Calculated properties

LuNiIn2 (Cmcm), biaxially strained by +2.4% in the (001) plane
functional: r2SCAN
mean density of states in a window of roughly ±0.2 eV centred on EF: 0.384 states/eV per atom
strain energy: 7.657 meV atom⁻¹
average in-plane stress (tensile positive): 2.607 GPa

MgPb3S4 (C2/m)
functional: GAM
computed band-gap energy: 1.27 eV

Ni2GaO4 (Fd-3m)
functional: r2SCAN
r²SCAN fraction of the positive part of CTE(300 K) compensated by modes with γi < 0: 0.00 %
fully quasi-harmonic mean linear thermal expansivity at T = 300 K computed with r2SCAN: 5.6 10⁻⁶/K
mismatch between the r2SCAN average linear thermal expansion coefficient over 300–1000 K and 11 × 10⁻⁶/K: 4.22 10⁻⁶/K

SnBr2 (tin dibromide) (P42/mnm)
functional: rev-vdW-DF2
E − E(Pnma): 46.63 meV atom⁻¹

C13H11CdNO7 (P-1)
functional: r²SCAN+rVV10
energy above the convex hull: 170 meV atom⁻¹
cohesive energy: 5.11 eV atom⁻¹
volumetric mass density: 2.20 g/cc

Dy3PbC (Pm-3m)
functional: r2SCAN
unscreened Drude plasma frequency ħω_p: 3.38 eV
position of the lowest plasmon resonance: 14.03 eV
interband transition threshold: 0.53 eV
αs (opaque sample): 54 %
light transmittance τv of a 10 nm layer: 28 %
absorptive part ε2 of the interband dielectric function averaged from 800 to 2500 nm: 10

Ca3Si2P4 (P21/c)
functional: r2SCAN
incompressibility: 62 GPa

CrSi2 (chromium disilicide) (I4/mmm), (1 1 0)-oriented surface, nonmagnetic calculation
functional: PBEsol
electron work function: 4.30 eV
expt.: CrSi2 (C40, P6222): work function = 3.9 eV

ThCr2Si2-type SrRh2As2
functional: r2SCAN
one-dimensional r.m.s. amplitude of vibration of strontium atoms at 298 K: 0.106 Å
one-dimensional r.m.s. amplitude of vibration of rhodium atoms at 298 K: 0.095 Å
one-dimensional r.m.s. amplitude of vibration of arsenic atoms at 298 K: 0.095 Å

ordered Sr0.5Ca0.5Pd (P4/mmm)
functional: r2SCAN
DOS at EF: 0.34 per eV per atom

RhPdPt (Pmmn)
functional: r2SCAN
real part of the dielectric constant at a wavelength of 633 nm: -29
imaginary permittivity ε″ at 633 nm: 23

YbIrGe3 (I4mm)
functional: r2SCAN
reflectivity for light of wavelength 450 nm: 49 %
reflectivity for light of wavelength 550 nm: 53 %
reflectivity for light of wavelength 633 nm: 60 %
reflectivity for light of wavelength 650 nm: 61 %

Sr2ZnRuO5 (Cmc21)
functional: r2SCAN
main component Vzz of the EFG tensor at Zn: 14.1 ×10²¹ V/m²
EFG asymmetry parameter η at the Zn site: 0.17
Zn NQCC (absolute value): 41.6 MHz
highest NQR transition frequency for Zn: 12.4 MHz
main component Vzz of the EFG tensor at Ru: 7.41 ×10²¹ V/m²
EFG asymmetry parameter η at the Ru site: 0.02

Y3Rh4P4 (Immm)
functional: r2SCAN
modulus of rigidity (G): 78.1 GPa
E-modulus: 202 GPa
Poisson's ratio σ: 0.29
volumetric mass density: 7.37 g/cc
bulk modulus B: 160 GPa
universal anisotropic index: 0.18

Cr2O3 (chromic oxide) (R-3c), temperature: 600 K
functional: r²SCAN+U
single-grain lattice thermal conductivity κl (a axis, 100 nm grain): 13 W/mK
lattice thermal conductivity along the b axis within a single 100 nm grain: 13 W/mK
grain-interior phonon thermal conductivity parallel to c at 100 nm grain size: 16 W/mK

Ca3SmSb3 (Cc)
functional: r²SCAN+rVV10
electron effective mass me* along the b direction: 1.2 m_e
CB effective mass me* at 15° from the a* direction: 1.2 m_e
effective mass mn* for electrons 15° away from the c axis: 1.9 m_e